First-principles data

LaMnN3 (Cmcm) / r2SCAN shifted to the HSE06 gap / calculated E$_{onset}$ − E$_g$: 0.23 eV / direct absorption edge (α = 10 μm⁻¹): 0.95 eV / η$_{max}$ of an ideal 0.5 μm thick solar cell (direct transitions only): 13.4 %
Cs2AgMgF6 (P4/mmm) / r2SCAN shifted to the HSE06 gap / calculated E$_{onset}$ − E$_g$: 0.01 eV / direct absorption edge (α = 10 μm⁻¹): 1.91 eV / η$_{max}$ of an ideal 0.5 μm thick solar cell (direct transitions only): 24.9 %
ReHCl$_6$ (P-1) / r2SCAN+rVV10 shifted to the HSE06 gap / calculated E$_{onset}$ − E$_g$: 0.08 eV / direct absorption edge (α = 10 μm⁻¹): 1.41 eV / absorption coefficient at 589 nm from direct transitions: 2.6 per μm / η$_{max}$ of an ideal 0.5 μm thick solar cell (direct transitions only): 28.0 %
IrPdCs$_2$O$_6$ (P-3m1) / r2SCAN shifted to the HSE06 gap / calculated E$_{onset}$ − E$_g$: 0.08 eV / direct absorption edge (α = 10 μm⁻¹): 2.22 eV / absorption coefficient at 589 nm from direct transitions: 0.00 per μm / η$_{max}$ of an ideal 0.5 μm thick solar cell (direct transitions only): 14.1 %
Nb$_3$La$_2$O$_8$S$_2$ (Pnnm) / r2SCAN shifted to the HSE06 gap / calculated E$_{onset}$ − E$_g$: 0.85 eV / direct absorption edge (α = 10 μm⁻¹): 2.78 eV / absorption coefficient at 589 nm from direct transitions: 0.52 per μm / η$_{max}$ of an ideal 0.5 μm thick solar cell (direct transitions only): 15.2 %
VCr$_2$S$_4$ (C2/m) / r2SCAN shifted to the HSE06 gap / calculated E$_{onset}$ − E$_g$: 0.15 eV / direct absorption edge (α = 10 μm⁻¹): 2.09 eV / absorption coefficient at 589 nm from direct transitions: 12 per μm / η$_{max}$ of an ideal 0.5 μm thick solar cell (direct transitions only): 25.6 %
AuYSrTe$_2$S (Cmcm) / r2SCAN+rVV10 shifted to the HSE06 gap / calculated E$_{onset}$ − E$_g$: 0.56 eV / direct absorption edge (α = 10 μm⁻¹): 2.47 eV / absorption coefficient at 589 nm from direct transitions: 3.2 per μm / η$_{max}$ of an ideal 0.5 μm thick solar cell (direct transitions only): 17.9 %
HfCu$_2$Te$_2$Se (C2/m) / r2SCAN shifted to the HSE06 gap / calculated E$_{onset}$ − E$_g$: 0.34 eV / direct absorption edge (α = 10 μm⁻¹): 1.69 eV / absorption coefficient at 589 nm from direct transitions: 22 per μm / η$_{max}$ of an ideal 0.5 μm thick solar cell (direct transitions only): 13.6 %
I-MoCu$_2$S$_4$ (I-42m) / r2SCAN+rVV10 shifted to the HSE06 gap / calculated E$_{onset}$ − E$_g$: 0.38 eV / direct absorption edge (α = 10 μm⁻¹): 2.50 eV / absorption coefficient at 589 nm from direct transitions: 0.00 per μm / η$_{max}$ of an ideal 0.5 μm thick solar cell (direct transitions only): 13.4 %
EuSbO$_2$I (Cmcm) / r2SCAN shifted to the HSE06 gap / calculated E$_{onset}$ − E$_g$: 0.08 eV / direct absorption edge (α = 10 μm⁻¹): 2.67 eV / absorption coefficient at 589 nm from direct transitions: 0.00 per μm / η$_{max}$ of an ideal 0.5 μm thick solar cell (direct transitions only): 16.8 %
CaBa$_2$Po$_3$ (P-3m1) / r2SCAN+rVV10 shifted to the HSE06 gap / calculated E$_{onset}$ − E$_g$: 0.50 eV / direct absorption edge (α = 10 μm⁻¹): 2.58 eV / absorption coefficient at 589 nm from direct transitions: 0.00 per μm / η$_{max}$ of an ideal 0.5 μm thick solar cell (direct transitions only): 10.3 %
tetragonal ordered Rb0.5K0.5EuBi (P4mm) / r2SCAN+rVV10 shifted to the HSE06 gap / calculated E$_{onset}$ − E$_g$: 0.10 eV / direct absorption edge (α = 10 μm⁻¹): 1.57 eV / absorption coefficient at 589 nm from direct transitions: 6.7 per μm / η$_{max}$ of an ideal 0.5 μm thick solar cell (direct transitions only): 29.8 %
ReFrF$_6$ (R-3m) / r2SCAN shifted to the HSE06 gap / calculated E$_{onset}$ − E$_g$: 0.10 eV / direct absorption edge (α = 10 μm⁻¹): 6.29 eV / absorption coefficient at 589 nm from direct transitions: 1.4 per μm / η$_{max}$ of an ideal 0.5 μm thick solar cell (direct transitions only): 4.3 %
CuRb$_4$CsO$_2$Se (P4/mmm) / r2SCAN+rVV10 shifted to the HSE06 gap / calculated E$_{onset}$ − E$_g$: 0.52 eV / direct absorption edge (α = 10 μm⁻¹): 3.90 eV / absorption coefficient at 589 nm from direct transitions: 0.00 per μm / η$_{max}$ of an ideal 0.5 μm thick solar cell (direct transitions only): 4.1 %
TiBi$_2$Tl$_3$Te$_6$ (C2/m) / r2SCAN+rVV10 shifted to the HSE06 gap / calculated E$_{onset}$ − E$_g$: 0.32 eV / direct absorption edge (α = 10 μm⁻¹): 1.43 eV / absorption coefficient at 589 nm from direct transitions: 11 per μm / η$_{max}$ of an ideal 0.5 μm thick solar cell (direct transitions only): 20.8 %
RhInCa$_2$O$_6$ (P2$_1$/c) / r2SCAN shifted to the HSE06 gap / calculated E$_{onset}$ − E$_g$: 0.03 eV / direct absorption edge (α = 10 μm⁻¹): 1.51 eV / absorption coefficient at 589 nm from direct transitions: 14 per μm / η$_{max}$ of an ideal 0.5 μm thick solar cell (direct transitions only): 32.2 %
C$_{14}$H$_{14}$Cl$_2$N$_2$OZn (P-1) / r2SCAN+rVV10 shifted to the HSE06 gap / calculated E$_{onset}$ − E$_g$: 0.15 eV / direct absorption edge (α = 10 μm⁻¹): 2.85 eV / absorption coefficient at 589 nm from direct transitions: 0.00 per μm / η$_{max}$ of an ideal 0.5 μm thick solar cell (direct transitions only): 7.3 %
Sr$_3$C$_3$H$_2$ (Cmcm) / r2SCAN shifted to the HSE06 gap / calculated E$_{onset}$ − E$_g$: 0.44 eV / direct absorption edge (α = 10 μm⁻¹): 2.29 eV / η$_{max}$ of an ideal 0.5 μm thick solar cell (direct transitions only): 16.8 %
Ni$_3$Li$_2$TeO$_8$ (C2/m) / r2SCAN+U shifted to the HSE06 gap / calculated E$_{onset}$ − E$_g$: 0.27 eV / direct absorption edge (α = 10 μm⁻¹): 2.25 eV / absorption coefficient at 589 nm from direct transitions: 3.7 per μm / η$_{max}$ of an ideal 0.5 μm thick solar cell (direct transitions only): 17.7 %
UCaNa$_2$S$_4$ (I-4m2) / r2SCAN shifted to the HSE06 gap / calculated E$_{onset}$ − E$_g$: 0.26 eV / direct absorption edge (α = 10 μm⁻¹): 2.80 eV / absorption coefficient at 589 nm from direct transitions: 0.00 per μm / η$_{max}$ of an ideal 0.5 μm thick solar cell (direct transitions only): 7.1 %
C$_{12}$H$_6$O$_4$·2H$_2$O (P-1) / r2SCAN+rVV10 shifted to the HSE06 gap / calculated E$_{onset}$ − E$_g$: 0.20 eV / direct absorption edge (α = 10 μm⁻¹): 3.66 eV / absorption coefficient at 589 nm from direct transitions: 0.00 per μm / η$_{max}$ of an ideal 0.5 μm thick solar cell (direct transitions only): 0.6 %
C$_{26}$H$_{26}$Br$_2$N$_4$O$_2$ (P-1) / r2SCAN+rVV10 shifted to the HSE06 gap / calculated E$_{onset}$ − E$_g$: 0.00 eV / direct absorption edge (α = 10 μm⁻¹): 1.89 eV / absorption coefficient at 589 nm from direct transitions: 6.4 per μm / η$_{max}$ of an ideal 0.5 μm thick solar cell (direct transitions only): 24.6 %
WTe$_2$ (P-6m2) / r2SCAN+rVV10 shifted to the HSE06 gap / calculated E$_{onset}$ − E$_g$: 0.08 eV / absorption coefficient at 589 nm from direct transitions: 22 per μm / η$_{max}$ of an ideal 0.5 μm thick solar cell (direct transitions only): 30.8 %
Cs2Pm2ZrSe6 (C2/m) / r2SCAN+rVV10 shifted to the HSE06 gap (remark: 4f levels left out) / calculated E$_{onset}$ − E$_g$: 0.63 eV / direct absorption edge (α = 10 μm⁻¹): 2.96 eV / absorption coefficient at 589 nm from direct transitions: 0.00 per μm / η$_{max}$ of an ideal 0.5 μm thick solar cell (direct transitions only): 5.0 %
Te2I (Pnma) / r2SCAN+rVV10 shifted to the HSE06 gap / calculated E$_{onset}$ − E$_g$: 0.30 eV / direct absorption edge (α = 10 μm⁻¹): 1.67 eV / absorption coefficient at 589 nm from direct transitions: 46 per μm / η$_{max}$ of an ideal 0.5 μm thick solar cell (direct transitions only): 22.4 %
YPm$_2$Tl$_3$Se$_6$ (C2/m) / r2SCAN+rVV10 shifted to the HSE06 gap (remark: 4f levels left out) / calculated E$_{onset}$ − E$_g$: 1.03 eV / direct absorption edge (α = 10 μm⁻¹): 3.46 eV / absorption coefficient at 589 nm from direct transitions: 0.00 per μm / η$_{max}$ of an ideal 0.5 μm thick solar cell (direct transitions only): 4.9 %
PaNd$_2$K$_2$Se$_6$ (C2/m) / r2SCAN+rVV10 shifted to the HSE06 gap (remark: 4f levels left out) / calculated E$_{onset}$ − E$_g$: 0.06 eV / direct absorption edge (α = 10 μm⁻¹): 4.24 eV / absorption coefficient at 589 nm from direct transitions: 1.7 per μm / η$_{max}$ of an ideal 0.5 μm thick solar cell (direct transitions only): 16.5 %
Cu$_2$EuBaS$_2$F$_2$ (P4mm) / r2SCAN shifted to the HSE06 gap / calculated E$_{onset}$ − E$_g$: 0.16 eV / direct absorption edge (α = 10 μm⁻¹): 3.20 eV / absorption coefficient at 589 nm from direct transitions: 0.00 per μm / η$_{max}$ of an ideal 0.5 μm thick solar cell (direct transitions only): 12.2 %
CuRb$_2$BrCl$_3$ (Aea2) / r2SCAN+rVV10 shifted to the HSE06 gap / calculated E$_{onset}$ − E$_g$: 0.35 eV / direct absorption edge (α = 10 μm⁻¹): 2.85 eV / absorption coefficient at 589 nm from direct transitions: 0.00 per μm / η$_{max}$ of an ideal 0.5 μm thick solar cell (direct transitions only): 7.3 %
Na2Ag2PaTe4 (C2/m) / r2SCAN+rVV10 shifted to the HSE06 gap / calculated E$_{onset}$ − E$_g$: 0.74 eV / direct absorption edge (α = 10 μm⁻¹): 2.44 eV / absorption coefficient at 589 nm from direct transitions: 2.7 per μm / η$_{max}$ of an ideal 0.5 μm thick solar cell (direct transitions only): 18.3 %
NpNiLaO$_6$ (P-31c) / r2SCAN+U shifted to the HSE06 gap / calculated E$_{onset}$ − E$_g$: 0.03 eV / direct absorption edge (α = 10 μm⁻¹): 3.43 eV / absorption coefficient at 589 nm from direct transitions: 0.00 per μm / η$_{max}$ of an ideal 0.5 μm thick solar cell (direct transitions only): 6.6 %
Ba2InIrO6 (C2/m) / r2SCAN shifted to the HSE06 gap / calculated E$_{onset}$ − E$_g$: 0.02 eV / direct absorption edge (α = 10 μm⁻¹): 1.32 eV / absorption coefficient at 589 nm from direct transitions: 0.085 per μm / η$_{max}$ of an ideal 0.5 μm thick solar cell (direct transitions only): 23.0 %